vdW-DF3-opt2 predicts that ZrTiTe4 [P2/m] has a total magnetic moment per formula unit of 0.00 μB.
r2SCAN predicts that Zr2PbBaO6 [R3] has a total spin moment of 0.00 μB/formula unit.
r2SCAN gives Ga2B3 [P-1] a total spin moment per formula unit of 0.00 μB.
r²SCANh gives BaTa2O6 [P-31m] a magnetic moment of 0.00 μB/formula unit.
r2SCAN gives Ag2Y3 [Pbam] a total magnetic moment of 0.00 μB per formula unit.
HSE06 predicts that BiYTe3 [Fddd] has a magnetic moment per formula unit of 0.00 μB.
r²SCAN+U+rVV10 predicts that VAgOF5 [P4] has a magnetic moment of 0.00 μB/formula unit.
PBEsol predicts that Al2Pt4CoMn [R-3m] (remark: another spin order may be lower) has a magnetic moment of 5.82 μB per formula unit.
r²SCAN+rVV10 predicts that NbAg2KSe4 [I-42m] has a magnetic moment of 0.00 μB per formula unit.
r²SCAN+rVV10 gives Ta3As2Te2 [R3m] a magnetic moment of 0.00 μB/formula unit.
r²SCANh predicts that MnNaAs [P4/nmm] has a net magnetic moment of 0.00 μB/formula unit.
r2SCAN predicts that AlFeLaGe2 [P3m1] has a magnetic moment of 0.00 μB per formula unit.
r2SCAN predicts that AlFeNaF6 [Imma] has a total magnetic moment of 0.00 μB/formula unit.
r2SCAN predicts that PtNaKTe [Pmmn] has a magnetic moment of 0.00 μB per formula unit.
r2SCAN predicts that Al3GaCo3 [R-3m] has a total spin moment of 0.00 μB/formula unit.
r²SCAN+rVV10 gives rubidium cyanate [Cm] a total magnetic moment per formula unit of 0.00 μB.